formula, space group, method, result
Zr₆AlGa₂C₃, C2/m, GGA-PBEsol, unit cell volume (24 atoms) 398.8 Å³
AgPb3, Fm-3m, r²SCAN, volume of the unit cell (16 atoms) 445.3 Å³; volume per atom 27.83 Å³